First-principles data

r2SCAN predicts that InGeNbO6 (P42nm) (remark: without LO-TO splitting) has an ω$_{max}$(Γ) of 828 1/cm.
r2SCAN predicts that Zr3Rh2AuZn3 (P-62m) has an average volume of zirconium atoms by Bader partitioning of 14.2 Å^3, an average volume of rhodium atoms by Bader partitioning of 22.2 Å^3, an average volume of gold atoms by Bader partitioning of 22.8 Å^3 and an average volume of zinc atoms by Bader partitioning of 14.9 Å^3.
r2SCAN predicts that BaPb$_{14}$Ti$_{16}$SnO$_{48}$ (#99) has a D$_{calc}$ of 7.33 g/cm^3, an E$_{hull}$ (compound itself excluded from the hull) of 11 meV atom⁻¹ and a cohesion energy of 5.79 eV/atom.
r²SCAN+rVV10 with HSE06 band edges predicts that F-43m ZnS(110) on Pnma CaTiO3(001), fit 2 has a VBM of ZnS relative to CaTiO$_{3}$ of 2.33 eV and a CBM of ZnS relative to CaTiO$_{3}$ of 1.81 eV.
MACE-MPA-0 (machine-learned potential) predicts that RbScGaF$_{7}$ (#38) has an atomic volume of 14 Å³ per atom.
r2SCAN predicts that a (113) slab of Sc$_{3}$ZnAl$_{7}$Ge (#47) has a work function of 4.3 eV.
r²SCAN+rVV10 with HSE06 band edges gives Fm-3m Li2Se(110) on F-43m ScNiSb(110), fit 2 a VBM of Li$_{2}$Se relative to ScNiSb of -2.54 eV and a CBM of Li$_{2}$Se relative to ScNiSb of 0.777 eV.
r2SCAN predicts that a (100) slab of ZrRu$_{3}$C (#221) (remark: on the ZrRu side of (100), next to Ru and Zr) has a DFT-r2SCAN reaction barrier for N$_{2}$ dissociation from the adsorbed molecular precursor of 1.69 eV, a r2SCAN saddle-point energy for N$_{2}$ dissociation of -0.44 eV and an E$_{FS}$(N$_{2}$ dissociation, adjacent fragments, r²SCAN) of -1.26 eV.
r²SCAN with spin–orbit coupling gives electrons in NH4AsO2 (P21/c) a maximum PF/τ at 300 K of 17 ×10¹⁰ W/(m K² s), a maximum PF/τ at 600 K of 39 ×10¹⁰ W/(m K² s) and a maximum PF/τ at 900 K of 57 ×10¹⁰ W/(m K² s).
r2SCAN gives zircon-type lutetium vanadate (#141) a conduction-band Fröhlich electron–phonon coupling constant of 2.66, a stabilisation energy of the electron polaron of 167 meV, an electron polaron mass of 2.1 m_e, an α$_{h}$ of 6.26 and an average LO phonon energy of 60 meV.
r2SCAN predicts that K$_{2}$ZnO$_{2}$ (#72) has an EFG tensor eigenvalue V$_{zz}$ for K of -3.32 ×10²¹ V/m², an EFG asymmetry parameter η at the K site of 0.72, a modulus of the potassium nuclear quadrupole coupling e²Qq/h of 4.85 MHz, a highest ν$_{NQR}$(K) of 2.63 MHz, an EFG tensor eigenvalue V$_{zz}$ for Zn of -3.86 ×10²¹ V/m² and an EFG asymmetry parameter η at the Zn site of 0.62.
r²SCAN+rVV10 with HSE06 band edges gives Pmn21 WTe2(001) on I-42d CuGaS2(101) (remark: this method failed a lab check: a barrier's change between two metals on one substrate) a Φ$_{Bn}$ of 1.46 eV and a Φ$_{Bp}$ of 0.72 eV.
r2SCAN gives Zr$_{2}$RuGe$_{2}$ (#12) a shear modulus G of 80 GPa and an E-modulus of 204 GPa.
r2SCAN gives TlCuZrS$_{3}$ (#63) a low-frequency dielectric constant of 42.
r2SCAN predicts that TiPt$_{2}$Ga$_{2}$ (#59) has an interband ε$_{2}$ at 3 eV of 16 and an interband ε$_{2}$ at 5 eV of 9.8.
PBEsol predicts that SnGe2SiS8 (P-4) (remark: doubtful) has a directionally averaged hole effective mass (harmonic mean) of 0.617 m_e.
r2SCAN predicts that Hf$_{3}$ZrZnGa$_{11}$ (#99) has a N(E$_{F}$) of 0.22 per eV per atom.
r²SCAN+rVV10 predicts that La$_{4}$RhIrSe$_{2}$ (#10) has a reflectivity (450 nm) of 42 %, a reflectivity (550 nm) of 37 %, a reflectivity (633 nm) of 34 % and a reflectivity (650 nm) of 33 %.
Experimentally, MnO2 (phase not stated) has a bulk modulus of 340 GPa (polycrystal, adiabatic, Birch-Murnaghan fit, initial density 4.31 g/cm3, shock-wave Hugoniot). r²SCAN+U predicts that gamma-manganese(IV) oxide (#12) has a bulk elastic modulus of 184 GPa.
r2SCAN predicts that CaPdAuSn (#216) has an average net Bader charge per Ca atom of 1.38 e, an average net Bader charge per Pd atom of -0.68 e, an average net Bader charge per Au atom of -0.95 e and an average net Bader charge per Sn atom of 0.25 e.
r²SCAN+rVV10 predicts that chalcopyrite zinc tin diarsenide (at 300 K) has a force from third-order IFCs as % of that from second-order IFCs at classical thermal displacements of 18, a Γ$_{4ph}$ as a percentage of Γ$_{total}$ for heat-carrying phonons of 12 and a coherences' conductivity κ$_{C}$ as a percentage of total lattice thermal conductivity of 1.
r2SCAN predicts that a (001) slab of Ba$_{3}$Ca$_{4}$ (#139) has an E$_{surf}$ of 0.3 J m⁻².
r2SCAN predicts that ZrPd$_{2}$ (#139) has a zirconium 4d density of states at the Fermi energy per eV per zirconium atom of 0.86 and a palladium 4d density of states at the Fermi energy per eV per palladium atom of 0.16.
r2SCAN gives TiTaAuC (#160) a resistivity–mean free path product along the worst axis of 65.5 ×10⁻¹⁶ Ω m².
r2SCAN predicts that Cs$_{4}$LiPu$_{3}$O$_{12}$ (#42) has an electron effective mass m* of 3.90 m_e.
r2SCAN gives 10H-carborundum (#156) a stabilisation energy of the electron polaron of 55 meV, an electron polaron mass of 0.53 m_e and an average LO phonon energy of 121 meV.
r2SCAN gives MgZrNi$_{2}$Sb$_{2}$ (#122) a maximum polar LO phonon wavenumber of 267 1/cm.
SevenNet-l3i5+D3(BJ) (machine-learned potential) predicts that LiAg$_{3}$ZrSe$_{4}$ (#215) has an E$_{f}$ of -0.6 eV/atom.
r²SCAN+rVV10 predicts that CoTaTe$_{2}$ (#14) has an interband ε$_{2}$ at 3 eV of 12 and an interband ε$_{2}$ at 5 eV of 9.6.
r2SCAN gives ordered TaW$_{0.5}$Mo$_{0.5}$ (#225) a tantalum 5d density of states at the Fermi energy per eV per tantalum atom of 0.46, a tungsten 5d density of states at the Fermi energy per eV per tungsten atom of 0.76 and a molybdenum 4d density of states at the Fermi energy per eV per molybdenum atom of 0.73.
r²SCAN with spin–orbit coupling predicts that Sc$_{4}$Co$_{3}$Pt (#166) has a spin magnetization of 0.12 T.
r²SCAN with HSE06 band edges gives a native O interstitial in indium orthoniobate (#13) (remark: further charges may be stable) a charge-state transition level (2+/+) referenced to the VBM of 0.95 eV, a charge-state transition level (2+/+) under the CBM of 3.85 eV, a charge-state transition level (+/0) referenced to the VBM of 1.29 eV, a charge-state transition level (+/0) under the CBM of 3.51 eV, a charge-state transition level (0/2−) referenced to the VBM of 2.69 eV and a charge-state transition level (0/2−) under the CBM of 2.12 eV.